- hexagonal La2O3 in P-3m1, Ge on La's site next to interstitial O: HSE06 (remark: some electrons of Ge_La–O_i(-5) may be the host's own; the host may rearrange around Ge_La–O_i(-5)) Eb for Fermi level at the conduction band minimum (energy released on pairing) -0.12 eV
- Mg3TeSe2(0 1 0) surface in Cc: r2SCAN+rVV10 valence band maximum below the vacuum level 6.35 eV
- C6H4FNO2 in P-1, at a pressure of 1.5 GPa: r2SCAN+D3(BJ)-ATM volume 9.2 A^3/atom
- AgSc(SeO4)2 in R-3: r2SCAN ab-plane effective electron mass 0.49 m_e, electron effective mass along c 0.58 m_e
- AcLaS4 in Cm: PET-OMat-S (machine-learned potential) (remark: without LO-TO splitting) ω_max(Γ) 397 cm^-1
- Ba2SnSbP in P2_1/m, p-type carriers: r2SCAN + SOC (remark: The undoped crystal's own electrons and holes change the coefficient by 10 μV/K or more up to 10¹⁹ per cm³ at 300 K, up to 10²⁰ at 600 K and up to 10²⁰ at 900 K, and the second set's often at heavier doping and lower temperature too. Those values, of which some even have their sign reversed, hang on the gap, and on giving electrons and holes the same relaxation time. r2SCAN usually makes a gap too narrow. HSE06 gives these bands a gap of 0.23 eV) Seebeck coefficient at 300 K and a carrier concentration of 1e+18 cm⁻³ -64 uV/K, Seebeck coefficient at 300 K and a carrier concentration of 1e+19 cm⁻³ 211 uV/K, Seebeck coefficient at 300 K and a carrier concentration of 1e+20 cm⁻³ 154 uV/K, Seebeck coefficient at 300 K and a carrier concentration of 1e+21 cm⁻³ 14 uV/K
- anduoite (RuAs2): r2SCAN splitting of the top two valence bands 0.00 eV
- zinc-blende SiGe in F-43m, As on Si's site next to P on Si's site, an ordered alloy: HSE06 (remark: As_Si–P_Si(+1) can rearrange into a lower defect; As_Si–P_Si can rearrange into a lower defect; P_Si(+1) can rearrange into a lower defect) Eb for As(Si)• + P(Si)• + e⁻ → (As(Si)–P(Si))• (energy released on pairing) -0.09 eV
- BaMn2P2 in I4/mmm: PBE+U polycrystalline shear modulus G 26.4 GPa, E (polycrystalline average) 66.9 GPa, polycrystalline Poisson's ratio ν 0.268, elastic stiffness coefficient c11 112 GPa, elastic stiffness coefficient c12 14.3 GPa, elastic stiffness coefficient c13 25.7 GPa
- CaPo in P6_3/mmc: HSE06 formation enthalpy -1.57 eV per atom
- bixbyite In2O3 in Ia-3, substitutional zirconium on the indium site paired with the fluorine interstitial (Zr(In)–F(i)): PBE0 (remark: F_i can rearrange into a lower defect) Eb for Zr(In)• + F(i)× → (Zr(In)–F(i))• (energy released on pairing) 0.48 eV, Eb for Zr(In)• + F(i)′ → (Zr(In)–F(i))× (energy released on pairing) 0.78 eV
- Al24.8B19.5O34N21.7 glass: r2SCAN (remark: a learned potential made the glass) static relative permittivity εr 7.363
- VWO4 in Pmc2_1: PBEsol+U net magnetization 0.34 μ_B/atom
- CrAu3 in P6_3/mmc, spin spiral, turn angle 90°: PBEsol electronic density of states near the Fermi level (within about 0.4 eV) 0.475 states/eV per atom, largest local spin magnetic moment μ_spin 3.567 Bohr magnetons, ΔE relative to the FM-initialised state -86.98 meV per Cr atom
- RbTlNiBr6 in P312: r2SCAN+U+rVV10 valence band effective density of states Nv at 300 K 5.2e+20 cm⁻³, E(VB) − E(VB−1) in the spin channel of the valence-band maximum 0.00 eV, separation of the valence-band edges of the two spin channels 0.13 eV
- As2S5 in Fdd2: r2SCAN + SOC valence-band spin splitting Δv 2 meV, coefficient α of the SOC-induced valence-band spin splitting 0.06 eV Å, spin-orbit-induced spin splitting in the conduction band 2 meV
- amorphous Hf34Al31Si29La6 oxynitride with 13% N: r2SCAN+rVV10 (remark: a learned potential made the glass; this method failed its lab check; its conductivities tend to be low) thermal conductivity (Allen-Feldman, 300 K) 0.750 W/mK, thermal diffusivity coefficient at 300 K 0.335 mm²/s
- ZrGeTe in P4/nmm: HSE06, intrinsic part, bands filled at 300 K spin-Hall conductivity (SHC) at the HSE06 level -288 ħ/e S/cm, σSH (HSE06, spin ∥ spin current) 65 ħ/e S/cm
- CaMg2As2 in P-3m1, substitutional cobalt on the magnesium site (CoMg), at the chemical potential limit most favorable to the defect: r2SCAN with HSE06 band edges formation energy (charge +2, Fermi level at VBM) 1.22 eV, formation energy (charge +1, Fermi level at VBM) 0.79 eV, formation energy (charge 0, Fermi level at VBM) 0.64 eV, formation energy (charge -1, Fermi level at VBM) 1.80 eV, formation energy (charge -2, Fermi level at VBM) 4.19 eV
- BaMgMnF7 in P21/c, (12-1) surface, ending in 4 F over F, from the bulk band edges: HSE06 valence band maximum below the vacuum level 8.38 eV
- Cs2LiScCl6 in R-3m, electrons as charge carriers: r2SCAN + SOC (remark: The electrons are so heavy that they may hop rather than move in bands, which the calculation assumes) maximum PF/τ at 300 K 8.1 ×10¹⁰ W/(m K² s), maximum PF/τ at 600 K 7.5 ×10¹⁰ W/(m K² s), maximum PF/τ at 900 K 6.5 ×10¹⁰ W/(m K² s)
- Ca3Al3Sn2NbO14 in P321: MACE-MPA-0 (machine-learned potential) (remark: doubtful: the cell is unstable against strain in DFT) elastic stiffness coefficient c44 35.24 GPa, Voigt-Reuss-Hill Poisson ratio ν_VRH 0.362, longitudinal sound speed in the polycrystalline material 5.647 km s⁻¹, transverse acoustic velocity vT in polycrystalline form 2.627 km s⁻¹, Debye temperature from elastic wave velocities 371.6 K
- Zr6FeSi2 in P-62m: r2SCAN spin-wave bandwidth 146 meV
- La2MnFeSi4 in Amm2: r2SCAN DOS at EF 0.42 per eV per atom